Computed values

r²SCAN run on Ca3P4 (space group Fdd2, no. 43) finished: average on-site IFC (Ca) = 80 N/m, average on-site IFC (P) = 126 N/m
r²SCAN run on Fe3AlSi2 (space group P4/mmm, no. 123) finished: average on-site IFC (Fe) = 251 N/m, average on-site IFC (Al) = 200 N/m, average on-site IFC (Si) = 195 N/m
r²SCAN run on SrMn2P2 (space group I4/mmm) finished: average on-site IFC (Sr) = 46 N/m, average on-site IFC (Mn) = 133 N/m, average on-site IFC (P) = 124 N/m
r2SCAN+U run on lithium cobalt phosphate (LiCoPO4) (space group C2/c, no. 15) finished: average on-site IFC (Li) = 60 N/m, average on-site IFC (Co) = 172 N/m, average on-site IFC (P) = 1001 N/m, average on-site IFC (O) = 334 N/m